crystal	symmetry	theory	remark	ω_max(Γ) [cm-1]
AuKCs2F6	No. 225	hybrid DFT (HSE06)	doubtful: the cells may be in different spin or electronic states, so their differences needn't come from the stated change; without LO-TO splitting	464